Compound & Symmetry & Method & Result \\
\hline
delta-V$_{2}$O$_{5}$ & - & MACE-MPA-0 (machine-learned potential) & conventional cell volume (28 atoms) 304.2 Å³ \\
orthorhombic Pb$_{4}$SeTe$_{3}$ & Cmmm & PET-MAD-S 1.6 (machine-learned potential) & conventional cell volume (16 atoms) 540.7 Å³ \\
tetragonal CaSnSe$_{2}$ & P4/mmm & PET-MAD-S 1.6 (machine-learned potential) & conventional cell volume (4 atoms) 107.4 Å³ \\
tetragonal Sc$_{3}$Ru$_{2}$Tl & P4/mmm & r²SCAN & conventional cell volume (Z = 1) 110.7 Å³ \\
trigonal KAl(SO$_{4}$)$_{2}$ & P-3m1 & HSE & conventional cell volume 168.6 Å³; number of formula units Z 1 \\
hexagonal close-packed Mg & - & r²SCAN & conventional cell volume (2 atoms) 44.84 Å³ \\
tetragonal TcAg$_{2}$Zn & P4/nmm & r²SCAN & conventional cell volume 251.0 Å³; number of atoms in the cell 16; volume per atom 15.69 Å³ \\
rhombohedral Y$_{8}$CAs$_{4}$S$_{3}$ & R-3m & r²SCAN & conventional cell volume (hexagonal axes) 1072 Å³; number of atoms in the cell 48; volume per atom 22.33 Å³ \\
La3H2FCl6 & Cm & SevenNet-l3i5+D3(BJ) (machine-learned potential) & conventional cell volume (24 atoms) 537.3 Å³; volume per atom 22.39 Å³ \\
tetragonal HfTiFe$_{2}$Rh$_{2}$Al$_{2}$ & P-4m2 & r²SCAN & conventional cell volume (8 atoms) 109.4 Å³ \\
cubic RbNaO & F-43m & GGA-PBEsol & conventional cell volume (Z = 4) 244.1 Å³ \\
WPBi & I4/mmm & r²SCAN+rVV10 & conventional cell volume 243.1 Å³; number of atoms in the cell 12 \\
tetragonal Cr$_{4}$Nb$_{5}$O$_{18}$ & P4$_{2}$nm & r²SCAN+U & conventional cell volume (Z = 2) 593.5 Å³ \\
rhombohedral CdZnO$_{2}$ & R3m & PET-OMat-S (machine-learned potential) & conventional cell volume (hexagonal axes) 175.2 Å³; number of formula units Z 3 \\
hexagonal GdYH$_{2}$Br$_{4}$ & P-6m2 & r²SCAN+rVV10 & conventional cell volume 178.6 Å³; number of atoms in the cell 8 \\
monoclinic YVO$_{4}$ & P2/c & PET-OMat-S (machine-learned potential) & conventional cell volume 144.9 Å³; number of formula units Z 2 \\
lead hafnium niobium oxide Pb2HfNbO6 & Fm-3m, cubic & GGA-PBEsol & conventional cell volume (Z = 4) 542.8 Å³ \\
trigonal SrAl$_{2}$H$_{2}$ & P-3m1 & r²SCAN & conventional cell volume (Z = 1) 84.42 Å³ \\
YPt3B & R-3m & r²SCAN & conventional cell volume (hexagonal axes, Z = 3) 241.5 Å³ \\
trigonal Cr$_{4}$FeAl$_{2}$O & P-3m1 & GGA-PBEsol & conventional cell volume (8 atoms) 88.59 Å³; volume per atom 11.07 Å³ \\
Mg5Sc10Zr2Te21Se3 & P3m1 & r²SCAN+rVV10 & conventional cell volume 1260 Å³; number of atoms in the cell 41 \\
filled skutterudite PrFe$_{4}$P$_{12}$ & - & AM05 & conventional cell volume (34 atoms) 459.0 Å³ \\
InGa3Al2P6 & Cm & GGA-PBEsol & conventional cell volume (24 atoms) 505.3 Å³ \\
Ti3TaAl2N2 & P3m1 & r²SCAN & conventional cell volume 106.2 Å³; number of atoms in the cell 8 \\